Simulation summary

Within r²SCAN, La<sub>2</sub>Rh<sub>4</sub>Sb<sub>3</sub>Sc in P-4m2 is found to have a N_5d(E<sub>F</sub>) of La in states/(eV·La atom) of 0.76, a N_4f(E<sub>F</sub>) of La in states/(eV·La atom) of 0.089, a N_3d(E<sub>F</sub>) of Sc in states/(eV·Sc atom) of 0.79, a N_4d(E<sub>F</sub>) of Rh in states/(eV·Rh atom) of 0.51, a N_5s(E<sub>F</sub>) of Sb in states/(eV·Sb atom) of 0.025 and a N_5p(E<sub>F</sub>) of Sb in states/(eV·Sb atom) of 0.37. Within r²SCAN, Ir2CuB2 in I4/mmm is found to have a N_5d(E<sub>F</sub>) of Ir in states/(eV·Ir atom) of 0.39, a N_3d(E<sub>F</sub>) of Cu in states/(eV·Cu atom) of 0.26 and a N_2p(E<sub>F</sub>) of B in states/(eV·B atom) of 0.13. La<sub>3</sub>PdPt<sub>2</sub> in R-3c was studied in r²SCAN, where its N_5d(E<sub>F</sub>) of La in states/(eV·La atom) equals 0.77, its N_4f(E<sub>F</sub>) of La in states/(eV·La atom) equals 0.071, its N_4d(E<sub>F</sub>) of Pd in states/(eV·Pd atom) equals 0.076 and its N_5d(E<sub>F</sub>) of Pt in states/(eV·Pt atom) equals 0.074. Within r2SCAN+rVV10, HfNbTe<sub>4</sub> in P-3m1 is found to have a N_5d(E<sub>F</sub>) of Hf in states/(eV·Hf atom) of 0.42, a N_4d(E<sub>F</sub>) of Nb in states/(eV·Nb atom) of 1.04, a N_5s(E<sub>F</sub>) of Te in states/(eV·Te atom) of 0.008 and a N_5p(E<sub>F</sub>) of Te in states/(eV·Te atom) of 0.17. InRhSnSr in R3m was studied in r²SCAN, where its N_4d(E<sub>F</sub>) of Sr in states/(eV·Sr atom) equals 0.39, its N_4d(E<sub>F</sub>) of Rh in states/(eV·Rh atom) equals 0.58, its N_5s(E<sub>F</sub>) of In in states/(eV·In atom) equals 0.068, its N_5p(E<sub>F</sub>) of In in states/(eV·In atom) equals 0.43, its N_5s(E<sub>F</sub>) of Sn in states/(eV·Sn atom) equals 0.032 and its N_5p(E<sub>F</sub>) of Sn in states/(eV·Sn atom) equals 0.46. Within r²SCAN, Cu<sub>3</sub>InSc<sub>4</sub> in R-3m is found to have a N_3d(E<sub>F</sub>) of Sc in states/(eV·Sc atom) of 0.92, a N_3d(E<sub>F</sub>) of Cu in states/(eV·Cu atom) of 0.13, a N_5s(E<sub>F</sub>) of In in states/(eV·In atom) of 0.019 and a N_5p(E<sub>F</sub>) of In in states/(eV·In atom) of 0.41. Within r²SCAN, Sr3Ga3Ge2 in Cmcm is found to have a N_4d(E<sub>F</sub>) of Sr in states/(eV·Sr atom) of 0.39, a N_4s(E<sub>F</sub>) of Ga in states/(eV·Ga atom) of 0.034, a N_4p(E<sub>F</sub>) of Ga in states/(eV·Ga atom) of 0.29, a N_4s(E<sub>F</sub>) of Ge in states/(eV·Ge atom) of 0.029 and a N_4p(E<sub>F</sub>) of Ge in states/(eV·Ge atom) of 0.12. Rh2Pd4Pt5 in C2/m was studied in r²SCAN, where its N_4d(E<sub>F</sub>) of Rh in states/(eV·Rh atom) equals 1.36, its N_4d(E<sub>F</sub>) of Pd in states/(eV·Pd atom) equals 0.90 and its N_5d(E<sub>F</sub>) of Pt in states/(eV·Pt atom) equals 1.08. AlBa<sub>2</sub>MgSi<sub>2</sub> in Ibam was studied in r²SCAN, where its N_5d(E<sub>F</sub>) of Ba in states/(eV·Ba atom) equals 1.20, its N_3p(E<sub>F</sub>) of Al in states/(eV·Al atom) equals 0.19 and its N_3p(E<sub>F</sub>) of Si in states/(eV·Si atom) equals 0.14. Within r²SCAN, Ti2AlSn in I-4m2 is found to have a N_3d(E<sub>F</sub>) of Ti in states/(eV·Ti atom) of 1.03, a N_3p(E<sub>F</sub>) of Al in states/(eV·Al atom) of 0.14, a N_5s(E<sub>F</sub>) of Sn in states/(eV·Sn atom) of 0.010 and a N_5p(E<sub>F</sub>) of Sn in states/(eV·Sn atom) of 0.11. Ga<sub>12</sub>La<sub>4</sub>Pt in Im-3m was studied in r²SCAN, where its N_5d(E<sub>F</sub>) of La in states/(eV·La atom) equals 0.27, its N_4f(E<sub>F</sub>) of La in states/(eV·La atom) equals 0.076, its N_5d(E<sub>F</sub>) of Pt in states/(eV·Pt atom) equals 0.10, its N_4s(E<sub>F</sub>) of Ga in states/(eV·Ga atom) equals 0.046 and its N_4p(E<sub>F</sub>) of Ga in states/(eV·Ga atom) equals 0.17. Within r²SCAN, CuGaZn in F-43m is found to have a N_3d(E<sub>F</sub>) of Cu in states/(eV·Cu atom) of 0.080, a N_3d(E<sub>F</sub>) of Zn in states/(eV·Zn atom) of 0.012, a N_4s(E<sub>F</sub>) of Ga in states/(eV·Ga atom) of 0.070 and a N_4p(E<sub>F</sub>) of Ga in states/(eV·Ga atom) of 0.53. Sc3Pt in Cmcm was studied in r²SCAN, where its N_3d(E<sub>F</sub>) of Sc in states/(eV·Sc atom) equals 0.87 and its N_5d(E<sub>F</sub>) of Pt in states/(eV·Pt atom) equals 0.12. Within r²SCAN, Ag<sub>3</sub>Ba<sub>2</sub>Ge<sub>4</sub>In in P-4m2 is found to have a N_5d(E<sub>F</sub>) of Ba in states/(eV·Ba atom) of 0.33, a N_4d(E<sub>F</sub>) of Ag in states/(eV·Ag atom) of 0.094, a N_5s(E<sub>F</sub>) of In in states/(eV·In atom) of 0.036, a N_5p(E<sub>F</sub>) of In in states/(eV·In atom) of 0.11, a N_4s(E<sub>F</sub>) of Ge in states/(eV·Ge atom) of 0.030 and a N_4p(E<sub>F</sub>) of Ge in states/(eV·Ge atom) of 0.52. Within r2SCAN+rVV10, Ba<sub>3</sub>MgSe<sub>8</sub>Y<sub>3</sub> in R-3m is found to have a N_5d(E<sub>F</sub>) of Ba in states/(eV·Ba atom) of 0.46, a N_4d(E<sub>F</sub>) of Y in states/(eV·Y atom) of 0.49 and a N_4p(E<sub>F</sub>) of Se in states/(eV·Se atom) of 0.021. Ge<sub>3</sub>Ir<sub>4</sub>La<sub>2</sub>Sb in P-4m2 was studied in r²SCAN, where its N_5p(E<sub>F</sub>) of Sb in states/(eV·Sb atom) equals 0.18. Co<sub>3</sub>FeS<sub>4</sub> in P-43m was studied in r²SCAN, where its N_3d(E<sub>F</sub>) of Co in states/(eV·Co atom) equals 0.75, its N_3d(E<sub>F</sub>) of Fe in states/(eV·Fe atom) equals 0.085 and its N_3p(E<sub>F</sub>) of S in states/(eV·S atom) equals 0.079. Within r²SCAN, MoTi<sub>5</sub>Zn<sub>4</sub> in P4/mmm is found to have a N_3d(E<sub>F</sub>) of Ti in states/(eV·Ti atom) of 0.78, a N_4d(E<sub>F</sub>) of Mo in states/(eV·Mo atom) of 0.63 and a N_3d(E<sub>F</sub>) of Zn in states/(eV·Zn atom) of 0.011. Mg3In2Sn in P4/mmm was studied in r²SCAN, where its N_5s(E<sub>F</sub>) of In in states/(eV·In atom) equals 0.090, its N_5p(E<sub>F</sub>) of In in states/(eV·In atom) equals 0.40, its N_5s(E<sub>F</sub>) of Sn in states/(eV·Sn atom) equals 0.080 and its N_5p(E<sub>F</sub>) of Sn in states/(eV·Sn atom) equals 0.47. Al<sub>2</sub>Sc<sub>9</sub>Zr in P4/mmm was studied in r²SCAN, where its N_3d(E<sub>F</sub>) of Sc in states/(eV·Sc atom) equals 0.94, its N_4d(E<sub>F</sub>) of Zr in states/(eV·Zr atom) equals 1.13 and its N_3p(E<sub>F</sub>) of Al in states/(eV·Al atom) equals 0.21. Within r²SCAN, C<sub>3</sub>Ce<sub>2</sub>Fe<sub>17</sub> in R-3m is found to have a N_5d(E<sub>F</sub>) of Ce in states/(eV·Ce atom) of 0.43, a N_4f(E<sub>F</sub>) of Ce in states/(eV·Ce atom) of 1.60, a N_3d(E<sub>F</sub>) of Fe in states/(eV·Fe atom) of 0.40 and a N_2p(E<sub>F</sub>) of C in states/(eV·C atom) of 0.47. Sc<sub>4</sub>YZn<sub>5</sub> in P4/mmm was studied in r²SCAN, where its N_4d(E<sub>F</sub>) of Y in states/(eV·Y atom) equals 1.34, its N_3d(E<sub>F</sub>) of Sc in states/(eV·Sc atom) equals 1.24 and its N_3d(E<sub>F</sub>) of Zn in states/(eV·Zn atom) equals 0.021. Within r²SCAN, Cu<sub>4</sub>Pr<sub>3</sub>Sn<sub>4</sub> in Immm is found to have a N_5d(E<sub>F</sub>) of Pr in states/(eV·Pr atom) of 0.34, a N_3d(E<sub>F</sub>) of Cu in states/(eV·Cu atom) of 0.069, a N_5s(E<sub>F</sub>) of Sn in states/(eV·Sn atom) of 0.011 and a N_5p(E<sub>F</sub>) of Sn in states/(eV·Sn atom) of 0.20. Within r2SCAN+U, CuFeO<sub>8</sub>P<sub>2</sub> in P1 is found to have a N_3d(E<sub>F</sub>) of Cu in states/(eV·Cu atom) of 0.068, a N_3d(E<sub>F</sub>) of Fe in states/(eV·Fe atom) of 0.10, a N_3p(E<sub>F</sub>) of P in states/(eV·P atom) of 0.003 and a N_2p(E<sub>F</sub>) of O in states/(eV·O atom) of 0.19. Within r²SCAN, RuY<sub>3</sub> in Cmcm is found to have a N_4d(E<sub>F</sub>) of Y in states/(eV·Y atom) of 0.91 and a N_4d(E<sub>F</sub>) of Ru in states/(eV·Ru atom) of 0.37. Cu<sub>2</sub>La<sub>3</sub>O<sub>8</sub>Sr in Amm2 was studied in r²SCAN, where its N_4d(E<sub>F</sub>) of Sr in states/(eV·Sr atom) equals 0.008, its N_5d(E<sub>F</sub>) of La in states/(eV·La atom) equals 0.005, its N_4f(E<sub>F</sub>) of La in states/(eV·La atom) equals 0.003, its N_3d(E<sub>F</sub>) of Cu in states/(eV·Cu atom) equals 0.19 and its N_2p(E<sub>F</sub>) of O in states/(eV·O atom) equals 0.048. GaGe<sub>3</sub>Ni<sub>4</sub>Sr<sub>2</sub> in P-4m2 was studied in r²SCAN, where its N_4d(E<sub>F</sub>) of Sr in states/(eV·Sr atom) equals 0.47, its N_3d(E<sub>F</sub>) of Ni in states/(eV·Ni atom) equals 0.67, its N_4s(E<sub>F</sub>) of Ga in states/(eV·Ga atom) equals 0.044, its N_4p(E<sub>F</sub>) of Ga in states/(eV·Ga atom) equals 0.52, its N_4s(E<sub>F</sub>) of Ge in states/(eV·Ge atom) equals 0.042 and its N_4p(E<sub>F</sub>) of Ge in states/(eV·Ge atom) equals 0.51. In<sub>3</sub>Zn<sub>3</sub>Zr<sub>2</sub> in Pmmm was studied in r²SCAN, where its N_4d(E<sub>F</sub>) of Zr in states/(eV·Zr atom) equals 0.70, its N_3d(E<sub>F</sub>) of Zn in states/(eV·Zn atom) equals 0.008, its N_5s(E<sub>F</sub>) of In in states/(eV·In atom) equals 0.010 and its N_5p(E<sub>F</sub>) of In in states/(eV·In atom) equals 0.14. FeIr in I4<sub>1</sub>/amd was studied in r²SCAN, where its N_3d(E<sub>F</sub>) of Fe in states/(eV·Fe atom) equals 0.62 and its N_5d(E<sub>F</sub>) of Ir in states/(eV·Ir atom) equals 0.58. AsMnO<sub>6</sub>Pt in C2/c was studied in r2SCAN+U, where its N_3d(E<sub>F</sub>) of Mn in states/(eV·Mn atom) equals 0.055, its N_5d(E<sub>F</sub>) of Pt in states/(eV·Pt atom) equals 0.080, its N_4s(E<sub>F</sub>) of As in states/(eV·As atom) equals 0.001, its N_4p(E<sub>F</sub>) of As in states/(eV·As atom) equals 0.003 and its N_2p(E<sub>F</sub>) of O in states/(eV·O atom) equals 0.039. Within r²SCAN, Ga<sub>6</sub>Pr in P4/nbm is found to have a N_5d(E<sub>F</sub>) of Pr in states/(eV·Pr atom) of 0.27, a N_4s(E<sub>F</sub>) of Ga in states/(eV·Ga atom) of 0.026 and a N_4p(E<sub>F</sub>) of Ga in states/(eV·Ga atom) of 0.074. MoPd<sub>2</sub>Si<sub>3</sub> in Pmc2<sub>1</sub> was studied in r²SCAN, where its N_4d(E<sub>F</sub>) of Mo in states/(eV·Mo atom) equals 0.53, its N_4d(E<sub>F</sub>) of Pd in states/(eV·Pd atom) equals 0.17 and its N_3p(E<sub>F</sub>) of Si in states/(eV·Si atom) equals 0.18.